Computed values

* Ti$_{6}$TaSiC$_{4}$ (P-6m2, hexagonal), neutral tantalum monovacancy, supercell size: 48 atoms, reference: pure elements: MS-PBEl (remark: doubtful: it includes the strain energy of another functional's geometry) defect formation energy 2.5 eV
* geikielite (MgTiO3) (R-3), neutral Ti vacancy, Ti-rich: r2SCAN defect formation energy 14.1 eV
* PbCd$_{5}$S$_{3}$Se$_{3}$ (Cm, monoclinic), neutral cadmium monovacancy (site 3 of 5), supercell size: 36 atoms, reference: pure elements: PBEsol defect formation energy 2.9 eV
* hafnium nitride Hf$_{4}$N$_{5}$ (I4/m, tetragonal), neutral nitrogen monovacancy (5-fold site), N-rich environment, 36 atoms per supercell: GAM (remark: doubtful: it includes the strain energy of another functional's geometry) defect formation energy 2.5 eV